First-principles data

| Formula | Space group | Method | Remark | Result |
|---|---|---|---|---|
| B1 AlN | - | r²SCAN+rVV10 | - | unit cell volume (Z = 4) 65.48 Å³; volume per atom 8.185 Å³ |
| Cu1 O4 Ru1 | Cmmm, orthorhombic | vdW-DF-cx | - | unit cell volume 121.2 Å³; number of formula units Z 2 |
| Ni1 O3 Sr1 | Pm-3m, cubic | HSE06 hybrid DFT | doubtful | unit cell volume (Z = 1) 55.47 Å³ |
| In1 Lu3 O6 | R-3, rhombohedral | MACE-MPA-0 (machine-learned potential) | - | unit cell volume (hexagonal axes, 60 atoms) 831.1 Å³ |
| diamond-cubic Ge | Fd-3m | r2SCAN meta-GGA | - | unit cell volume 182.9 Å³; number of atoms in the cell 8 |
| ordered Ba₀.₅Ca₀.₅As | P-6m2, hexagonal | SevenNet-0 (machine-learned potential) | - | unit cell volume 127.4 Å³; number of atoms in the cell 4 |
| Mg2CdZn5O8 | Pm | SevenNet-l3i5 (machine-learned potential) | - | unit cell volume (16 atoms) 206.1 Å³ |
| Al1 Ga1 O3 | R-3, rhombohedral | HSE06 hybrid DFT | - | unit cell volume (hexagonal axes, 30 atoms) 271.2 Å³; volume per atom 9.040 Å³ |
| Cd1 Hg2 Te4 Zn1 | R3m, rhombohedral | PET-MAD-S 1.6 (machine-learned potential) | - | unit cell volume (hexagonal axes) 652.3 Å³; number of formula units Z 3 |
| Gd7 Pt2 Te2 | Imm2, orthorhombic | r²SCAN+rVV10 | - | unit cell volume 612.9 Å³; number of formula units Z 2 |
| Sr2Ir2InSi | P4mm | r2SCAN meta-GGA | - | unit cell volume (Z = 1) 146.1 Å³ |
| B1 Cu1 Gd1 Ge24 P5 Si32 | P1, triclinic | r2SCAN meta-GGA | - | unit cell volume 1328 Å³; number of atoms in the cell 64 |
| Mg1 Ni2 Pd2 Pt4 | Imm2, orthorhombic | DFT (PBEsol) | - | unit cell volume (Z = 2) 251.4 Å³; volume per atom 13.97 Å³ |
| C40 VSi₂ | - | PET-OMAD-S (machine-learned potential) | - | unit cell volume 112.0 Å³; number of formula units Z 3 |
| Ti3Ni4 | I4/mmm | HSE12s | - | unit cell volume 179.8 Å³; number of formula units Z 2 |
| CsNaCd2Sb2 | C2/m | r2SCAN meta-GGA | - | unit cell volume (12 atoms) 394.1 Å³ |